First-principles data

[r2SCAN with hybrid band edges] amorphous Si0.6Al0.4O1.8 on GaN (remark: a learned potential made the glass; this method failed a lab check: barrier for electrons): conduction band discontinuity (barrier for electrons) = 4.02 eV
[r2SCAN+U] rubidium vanadyl phosphate (space group P212121), at T = 300 K: ω at 50% κph accumulation = 41 cm-1, ω at 90% κph accumulation = 302 cm-1
[DFT (r2SCAN)] ScPd2Ag (space group P4/mmm): mean imaginary dielectric constant ε₂ due to interband transitions at wavelengths of 800 to 2500 nm = 27
[r2SCAN+rVV10 shifted to the HSE06 gap] Sr6Bi2AsN (space group P21/c): calculated E_onset − Eg = 0.10 eV, direct absorption onset at α = 10 μm⁻¹ = 2.07 eV, optical absorption coefficient for vertical transitions at a wavelength of 589 nm = 11 per μm, photovoltaic efficiency limit of a 0.5 μm film from direct optical transitions = 28.6 %
[r2SCAN+rVV10] C9H13Cl2NO2 (space group P21): N-site Vzz = -7.87 ×10²¹ V/m², N quadrupolar asymmetry parameter ηQ = 0.12, N quadrupolar coupling constant CQ (absolute value) = 3.89 MHz, N NQR frequency ν_NQR (highest line) = 3.04 MHz
[hybrid DFT (HSE06)] Cs2AgF6 (space group I4/mmm): maximum absolute site-projected moment within Ag spheres = 0.38 Bohr magnetons, maximum absolute site-projected moment within F spheres = 0.17 Bohr magnetons
[DFT (r2SCAN)] AuSn2 (space group R-3m): real part ε1 of the complex permittivity for 633 nm light = -28, imaginary part of the dielectric constant at a wavelength of 633 nm = 22
[r2SCAN+U] SrNpO2(SeO3)2 (space group P-1): Sr-site Vzz = 5.78 ×10²¹ V/m², Sr quadrupolar asymmetry parameter ηQ = 0.88, Sr quadrupolar coupling constant CQ (absolute value) = 42.7 MHz, Sr NQR frequency ν_NQR (highest line) = 6.64 MHz